| compound | space group | system | functional | remark | result |
|---|---|---|---|---|---|
| C1 Ge3 Si3 Zr1 | Pmm2 | - | MACE-MPA-0 (machine-learned potential) | - | Hill shear modulus 19.87 GPa; E_Hill 54.79 GPa; VRH Poisson's ratio 0.379; longitudinal wave velocity of the polycrystalline aggregate 4.887 km s⁻¹; polycrystalline shear wave velocity 2.159 km s⁻¹; Debye temperature (elastic) 268.4 K |
| Al1 Co1 Mn1 O4 | P4_122 | - | r²SCAN+U | - | electron effective mass mn* (density of states) 1.7 m₀; 300 K effective density of conduction-band states NC 5.6e+19 cm^-3; energy separation to the next conduction band of the same spin 0.00 eV; E_CBM(opposite spin) − E_CBM 2.06 eV; hole mass 3.4 m₀; mh* (DOS) 2.4 m₀ |
| Sr3P4 | Fdd2 | - | r²SCAN+rVV10 | - | elastic modulus c44 31.9 GPa; elastic modulus c55 27.9 GPa; elastic modulus c66 33.2 GPa |
| Al10 Fe2 Th1 | Cmcm | - | r2SCAN | - | logarithmic derivative of the magnetic moment with respect to volume 12.2; bulk modulus −V(∂P/∂V) 100 GPa |
| Ga1 N1 Y3(210) surface | Pm-3m | - | r²SCAN+rVV10 | - | vacuum work function 3.32 eV |
| NiFeCl5 | C2/c | - | r²SCAN+U+rVV10 shifted to the HSE06 gap | - | long-wavelength refractive index 1.98; ε∞ 3.94; refractive index at a wavelength of 589 nm 2.13; long-wavelength birefringence 0.099; birefringence at 589 nm 0.158; direct optical absorption onset E_onset at 1 μm⁻¹ 2.55 eV |
| C11H10N4O | Aea2 | - | r2SCAN | - | non-SOC r2SCAN band gap 3.37 eV |
| Ac1 Br1 F1 I1 | R3m | 2D sheet, 1 layer | HSEsol | - | theoretical bandgap energy 4.58 eV |
| CaGa2TiO6 | R3 | - | evGW@r²SCAN | - | theoretical direct gap Eg,dir 6.471 eV |
| ordered Mg0.5Zn0.5Te | Pmn2_1 | - | r²SCAN+rVV10 | - | theoretical minimum direct band gap 2.32 eV; theoretical SOC-corrected band gap 2.07 eV |
| F6 Ir1 Na1 Tl2 | Fm-3m | - | r2SCAN | - | cell volume per atom 15.4 Å³ per atom |
| MnNi14Pt | Amm2 | - | r2SCAN | - | unsigned on-site spin magnetic moment (Mn, w/ SOC) 3.59 Bohr magnetons; unsigned on-site spin magnetic moment (Pt, w/ SOC) 0.31 Bohr magnetons; net μ_spin (SOC) 14.40 μB per formula unit |
| Ag2HgSiSe3Te | Cm | (010) surface, 4.2 Å film | HSE06 | - | average nearest-neighbor distance ⟨dNN⟩ 2.445 Å; film thickness t from the outermost nuclear positions 3.736 Å; closest atom–atom distance 2.292 Å |
| K4FeP2S8 | P-1 | - | r²SCAN+rVV10 shifted to the HSE06 gap | - | RI at 589 nm (vibration direction 27° from a) 1.96; refractive index n at 39° from [010] (λ = 589 nm) 2.01; refractive index at 589 nm at 42° to the c axis 2.18 |
| Ca1 Ga2 Ir1 Rh1 | I-4m2 | - | r2SCAN | - | CIELAB lightness L* 77; CIE a* 1; b* value 2; CIELAB chroma 2 |
| alpha-quartz SiO2 | P3_221 | Al_Si-Zr_Si complex | HSE06 | the host may rearrange around Al_Si–Zr_Si(+1) | total spin moment for q = +1 2 Bohr magnetons |